DFT results

At the r2SCAN+rVV10 level, Bi3SbTe6 (space group P21/m) shows a net moment of 0.00 μB/formula unit.

According to HSE06 hybrid DFT, Sn5AlLuCa2Sr3O18 (space group P21/m) has a net moment of 0.00 μB/formula unit.

According to r2SCAN meta-GGA, Al2Be3Cu (space group P63/mmc) has a net moment of 0.00 μB/formula unit.

According to r2SCAN+U+rVV10, Fe2RbCl8 (space group C2/m) has a net moment of 0.00 μB/formula unit.

At the r2SCAN+rVV10 level, tetragonal PdO (space group P42/mmc) shows a net moment of 0.00 μB/formula unit.

According to r2SCAN+rVV10, PbTl2O2 (space group P-3m1) has a net moment of 0.00 μB/formula unit.

At the GGA-PBEsol level, Fe3Mn2 (space group Fmmm) (remark: another spin order may be lower) shows a net moment of 7.91 μB/formula unit.

According to r2SCAN meta-GGA, MoCrLiCl7 (space group C2) (remark: the magnetic order is undecided) has a net moment of 0.00 μB/formula unit.

At the r2SCAN meta-GGA level, Ca2SbF (space group Pmmn) shows a net moment of 0.00 μB/formula unit.

At the r2SCAN meta-GGA level, InCN2 (space group R-3m) shows a net moment of 0.00 μB/formula unit.

At the r2SCAN meta-GGA level, cubic perovskite strontium zirconium oxide shows a net moment of 0.00 μB/formula unit.

At the r2SCAN+rVV10 level, Ru3SrNaAs3 (space group P4/nmm) shows a net moment of 0.00 μB/formula unit.

According to HSE06 hybrid DFT, CsSbO5H4 (space group P-1) has a net moment of 0.00 μB/formula unit.

According to r2SCAN meta-GGA, GaTlCs6Sb4 (space group I222) has a net moment of 0.00 μB/formula unit.

According to MS0, CoCu2Sr2O2S2 (space group I4/mmm) (remark: doubtful: the cells may be in different spin or electronic states, so their differences needn't come from the stated change; other calculations of this phase find no net moment) has a net moment of 1.84 μB/formula unit.

At the optB86b-vdW level, NO2BF4 (space group I-4) shows a net moment of 0.00 μB/formula unit.

At the r2SCAN meta-GGA level, Fe2La5B6 (space group R-3m) shows a net moment of 0.00 μB/formula unit.

At the HSE12s level, Fe2YGeSi (space group I4mm) (remark: doubtful: the cell isn't fully relaxed) shows a net moment of 5.98 μB/formula unit.

According to GGA-PBE, BeAl2SeS3 (space group R-3m) has a net moment of 0.00 μB/formula unit.

According to r2SCAN+rVV10, Si6BiAs3 (space group P-3m1) has a net moment of 0.00 μB/formula unit.

At the r2SCAN+U level, MnSrAsF (space group P4/nmm) shows a net moment of 0.00 μB/formula unit.

According to HSE06 hybrid DFT, Rh3PuB2 (space group P6/mmm) (remark: other calculations of this phase find no net moment) has a net moment of 5.73 μB/formula unit.

At the r2SCAN+U level, CuAl2O4 (space group I41/amd) shows a net moment of 0.00 μB/formula unit.

At the r2SCAN+rVV10 level, Sc4C2I5 (space group C2/m) shows a net moment of 0.00 μB/formula unit.